DFT results

Formula  Space group  Theory  Thermopower S (undoped, T = 900 K) [μV/K]
SrCuSeF  P4/nmm  r2SCAN+SOC  -599